{"formula": "monoclinic ScBr2I", "sg": "C2/m", "xc": "HSE06+D3", "average spacing between neighboring layers [Å]": 6.707}